rhombohedral Hg2Zn3S2Te3 (R3m), (10-10) plane strained biaxially by +1%; PBEsol; lowest optical phonon at the zone centre (negative if imaginary) 19.48 cm⁻¹
cubic Co3PdC (Pm-3m); r2SCAN; lowest optical phonon at the zone centre (negative if imaginary) 137.8 cm⁻¹